First-principles data

With MS1, we obtain for mercuric fluoride in Pnma, #62 a unit cell volume (12 atoms) of 166.7 Å³.

With r²SCAN, we obtain for Ir2MgN6 in Cmmm, #65 a conventional cell volume (36 atoms) of 410.3 Å³.

With SevenNet-0 (machine-learned potential), we obtain for C3Ge4HfSi6 in Cm, #8 a unit cell volume (Z = 2) of 419.8 Å³ and a volume per atom of 14.99 Å³.

Calculations on BiIn3Na in P4mm, #99 with r2SCAN+rVV10 yield a unit-cell volume (Z = 8) of 1063 Å³.

Calculations on Mn4NbP2 in P42/mnm, #136 with PBEsol yield a unit cell volume (14 atoms) of 161.3 Å³.

Calculations on In2RbSe4Tl in I422, #97 with r2SCAN+rVV10 yield a cell volume (16 atoms) of 459.4 Å³.

With PBE, we obtain for AlBN2 in R3m, #160 a volume of the conventional unit cell (hexagonal axes, Z = 3) of 100.1 Å³ and a volume per atom of 8.338 Å³.

With r²SCAN, we obtain for SnSiGe2 in R3m a cell volume (hexagonal axes) of 298.6 Å³ and a number of formula units Z of 3.

Calculations on LiScSe2 in R-3m with PBE yield a unit-cell volume (hexagonal axes) of 249.0 Å³, a number of formula units Z of 3 and a volume per atom of 20.75 Å³.

With PBEsol, we obtain for HfNiRu2Zr2 in I4mm, #107 a cell volume V (Z = 4) of 395.8 Å³ and a volume per atom of 16.49 Å³.

Calculations on BaPt in P63/mmc, #194 with HSE06 yield a cell volume of 122.1 Å³, a number of atoms in the cell of 4 and a volume per atom of 30.52 Å³.

With r2SCAN+rVV10, we obtain for RbPbI3 in Cmcm a unit-cell volume of 858.6 Å³ and a number of formula units Z of 4.

Calculations on Ti3Ni4Zn in C2/m with PBEsol yield a unit-cell volume (Z = 2) of 203.5 Å³.

With r²SCAN, we obtain for Hf3Ni4Zr in Pmm2, #25 a unit cell volume of 129.0 Å³ and a number of formula units Z of 1.

With optB88-vdW, we obtain for AgF6KPb in P312, #149 a volume of the unit cell of 168.3 Å³ and a number of formula units Z of 1.

Calculations on YPt2Zn9 in I41/amd with r²SCAN yield a unit-cell volume of 748.8 Å³ and a number of formula units Z of 4.